Computed values

## ZnBeMgTe₃ (space group Imm2, No. 44)
r²SCAN results
Γ-point frequency of the computational cell's topmost phonon branch: 448.6 cm^-1

## TaRu2Pt (space group C2/m)
MACE-MPA-0 (machine-learned potential) results
Γ-point frequency of the computational cell's topmost phonon branch: 227.4 cm^-1

## Si₃GeS₆Se₂ (space group P1, No. 1)
PET-MAD-S 1.6+D3(BJ) (machine-learned potential) results
Γ-point frequency of the computational cell's topmost phonon branch: 594.6 cm^-1
formation energy referenced to the Cm phases of Si₂S₃Se and Ge₂S₃Se: 2.585 meV atom⁻¹

## Cs2CaZnAs2 (space group P-4m2)
PET-OMat-S (machine-learned potential) results
Γ-point frequency of the computational cell's topmost phonon branch: 233.8 cm^-1

## Zr₃HfBa₆O₁₄ (space group Amm2, No. 38)
MACE-MPA-0 (machine-learned potential) results
Γ-point frequency of the computational cell's topmost phonon branch: 740.1 cm^-1
formation energy referenced to the I4/mmm phases of Ba₃Hf₂O₇ and Ba₃Zr₂O₇: 0.439 meV atom⁻¹